First-principles data

V-Fe-Al compound V2Fe3Al [P4/mmm]
functional: r²SCAN
distance to the convex hull: 84 meV per atom
atomization energy per atom: 4.62 eV per atom
DOS at the Fermi level: 0.65 per eV per atom
band-structure Sommerfeld coefficient γ_band: 9.24 mJ/(mol K²)
calculated density: 6.97 g/cc

Co3Ni2Rh2 [C2/m]
functional: r²SCAN
distance to the convex hull: 55 meV per atom
atomization energy per atom: 4.88 eV per atom
DOS at the Fermi level: 0.98 per eV per atom
band-structure Sommerfeld coefficient γ_band: 16.17 mJ/(mol K²)
calculated density: 10.07 g/cc

Ag3Sn with Cu on 2 of 18 Ag sites
functional: r²SCAN
volume change on formation from the elements: -5.39 %
formation enthalpy: 0.00972 eV/atom
energy with respect to the most stable combination of other phases: 0.027 eV/atom

Ba-Ca-Ag compound Ba3Ca4Ag4 [Immm]
functional: r²SCAN
distance to the convex hull: 45 meV per atom
atomization energy per atom: 2.54 eV per atom
DOS at the Fermi level: 0.82 per eV per atom
band-structure Sommerfeld coefficient γ_band: 21.3 mJ/(mol K²)
calculated density: 4.25 g/cc